Simulation summary

With PET-OMat-S (machine-learned potential), we obtain for ZnIn2GeAs4 (I-42m) a unit-cell volume of 425.0 Å³ and a number of formula units Z of 2.
With GGA-PBE, we obtain for B8CrMn (C2/m) a volume of the conventional unit cell of 147.6 Å³, a number of formula units Z of 2 and a volume per atom of 7.380 Å³.